Calculated properties

1. Cl4I2MoRb2 (I4/mmm, #139): r2SCAN+U+rVV10 Néel point 17 K, magnetic transition temperature from mean-field theory (MFT) 22 K, Curie-Weiss temperature θ_CW -23 K, magnon bandwidth 5.9 meV, maximum magnon velocity 4.7 km/s, velocity of the slowest spin waves 3.2 km/s
2. Rb2CuNi3F12 (R-3m): r2SCAN+U site-resolved magnetic moment (Cu) -1.17 μB, site-resolved magnetic moment (Ni) 1.50 μB
3. V2CoRh3 (Cmmm): r²SCAN V 3d PDOS per atom integrated over occupied states 3.8, occupied V 3d band centre relative to E_F -2.43 eV, Co 3d PDOS per atom integrated over occupied states 7.7, occupied Co 3d band centre relative to E_F -2.59 eV, Rh 4d PDOS per atom integrated over occupied states 8.3, occupied Rh 4d band centre relative to E_F -3.32 eV
4. ferroelectric orthorhombic HfO2, tantalum replacing hafnium next to scandium replacing hafnium: PBE0 (remark: some electrons of Sc_Hf–Ta_Hf(-4) may be the host's own) (-2/-4) defect level above the top of the valence band 5.82 eV
5. Ba5Ga2Ge (I4/mcm, #140): r²SCAN Ga-site V_zz -6.21 ×10²¹ V/m², EFG asymmetry parameter η at the Ga site 0.14, magnitude of the Ga quadrupole coupling constant 25.7 MHz, position of the highest-frequency peak in the gallium NQR spectrum 12.9 MHz, Ge-site V_zz 2.74 ×10²¹ V/m², EFG asymmetry parameter η at the Ge site 0.00
6. Sn2Te (C2/m): GGA-PBEsol density of states within about 0.4 eV of the Fermi energy 0.371 states/eV per atom
7. CO2 (Pa-3): r2SCAN+rVV10 DOS effective mass m_d* of the conduction band 0.70 m0, N_c at 300 K 1.5e+19 cm^-3, energy separation between the two lowest conduction bands 1.10 eV, effective mass of a hole (m*_h) 5.0 m0, hole density-of-states effective mass 9.5 m0, effective density of states in the valence band at 300 K 7.3e+20 cm^-3
8. Ba3MgSi2O8 (P-3), at 300 K: r²SCAN size of cubic forces relative to harmonic forces in per cent for classical thermal motion 14, percent of lattice heat conduction due to interband phonon tunneling 53
9. (1 0 0) Ca2H4Pd surface (I4/mmm, #139), d_slab = 3.5 Å: vdW-DF-cx surface electron affinity χ 2.9 eV
10. C15H14O3 (Pc): r2SCAN+rVV10 electron effective mass along b 11 m0, electron mass parallel to the c-axis 24 m0
11. CuSr2Zn (R3m, #160): MACE-MPA-0 (machine-learned potential) G_Hill 10.76 GPa, E_Hill 27.41 GPa, stiffness matrix element C11 41.27 GPa, stiffness matrix element C12 14.62 GPa, stiffness matrix element C13 10.55 GPa, stiffness matrix element C33 30.35 GPa
12. AsKSn (P63mc, #186), electrons in the conduction band: r2SCAN+SOC (remark: The undoped crystal's own electrons and holes change the coefficient by 10 μV/K or more up to 10¹⁸ per cm³ at 900 K, and the second set's often at heavier doping and lower temperature too. Those values hang on the gap, and on giving electrons and holes the same relaxation time. r2SCAN usually makes a gap too narrow. HSE06 gives these bands a gap of 0.87 eV) S at carrier concentration 1e+18 cm⁻³ and T = 600 K -435 uV/K, S at carrier concentration 1e+19 cm⁻³ and T = 600 K -278 uV/K, S at carrier concentration 1e+20 cm⁻³ and T = 600 K -189 uV/K, S at carrier concentration 1e+21 cm⁻³ and T = 600 K -79 uV/K
13. Cs2RbGe2Br7 (C2/m), interstitial Br, in equilibrium with the phases into which the crystal would decompose: r2SCAN+rVV10 with HSE06 band edges (remark: further charges may be stable) defect formation enthalpy with the Fermi energy at midgap 0.02 eV
14. (10-10) AlCa2Zn3 surface (P63/mmc, #194), d_slab = 4.8 Å: DFT-LDA (remark: doubtful) density of states within about 0.2 eV of the Fermi energy 0.800 states/eV per atom
15. Ag2CrFS2 (P-3m1, #164), parallel spins: GGA-PBEsol maximum site-projected spin moment 2.896 μB
16. E-type Gd2O7Si2 (Pnma, #62), neutral silicon vacancy, 4c site (0.18, 0.25, 0.62), under Si-rich conditions: r²SCAN formation energy 12.6 eV
17. K0.5Ag0.5TaO3/strontium stannate interface on a (001) AgTaO3 substrate: a dielectric-dependent hybrid+SOC valence band discontinuity ΔE_v (positive if higher in K0.5Ag0.5TaO3) 0.852 eV, calculated E_g(K0.5Ag0.5TaO3) 3.585 eV, calculated E_g(SrSnO3) 4.667 eV
18. Rb2SeI2Cl4 (I4/m), I vacancy: r2SCAN+rVV10 with HSE06 band edges (+1/0) defect level above the top of the valence band 0.81 eV, (+1/0) defect level below the bottom of the conduction band 1.19 eV, (0/-1) defect level above the top of the valence band 1.53 eV, (0/-1) defect level below the bottom of the conduction band 0.48 eV
19. GaInSe2Te2Zn (P1, #1): r2SCAN+rVV10 K_0 37 GPa
20. Mg2O3Zn (P21/m, #11): r2SCAN+rVV10 calculated minimum direct energy gap 3.434 eV
21. GaInS2Te2Zn (P1, #1): r2SCAN+rVV10 formation energy relative to the convex hull 61 meV per atom, cohesion energy 3.27 eV/atom, density 4.98 g/cc, formation energy E_f calculated with spin–orbit coupling (SOC) -0.618 eV/atom
22. F6TiTl2 (P-3m1, #164): r²SCAN F-site V_zz 4.42 ×10²¹ V/m², EFG asymmetry parameter η at the F site 0.34
23. Cl8Fe2KTl (C2/m, #12): r2SCAN+U+rVV10 electron band mass 47.00 m0
24. InSb3Te6 (P21/m): r2SCAN+rVV10 formation enthalpy -0.1 eV/atom